Calculated properties

Task: estimate the WC result for lithium nitride in P6/mmm.
Answer: conventional cell volume (Z = 1) 44.93 Å³

Task: estimate the PBEsol result for KSb in P2$_{1}$/c.
Answer: unit cell volume 599.9 Å³ and number of atoms in the cell 16

Task: estimate the r2SCAN result for NbVNi2 in P4/mmm.
Answer: unit cell volume (Z = 1) 51.28 Å³

Q: What does GFN1-xTB (tight binding) give for In4AlGa3N7P in Pm?
A: The cell volume V (Z = 1) is 254.6 Å³.